[r2SCAN+rVV10] trigonal LaAcO3 in P3m1: magnetic moment = 0.00 μB per formula unit
[HSE06+D3] tetragonal HgInAlTe4 in I-4: magnetic moment = 0.00 μB per formula unit
[r2SCAN] rhombohedral Ba2ZrTeO6 in R3m: magnetic moment = 0.00 μB per formula unit
[PBEsol] tetragonal Ca2TiMnO6 in P4/mmm (remark: not the ground state): magnetic moment = 3.0 μB per formula unit
[r2SCAN] tetragonal Li4TiS4 in I-42m: magnetic moment = 0.00 μB per formula unit
[r2SCAN] orthorhombic iron(III) selenide in Imm2: magnetic moment = 0.00 μB per formula unit
[PBEsol] NiCo3 in P4/mmm: magnetic moment = 5.69 μB per formula unit
[r2SCAN+rVV10] monoclinic NiAlF6 in C2/m (remark: another spin order may be lower): magnetic moment = 1.00 μB per formula unit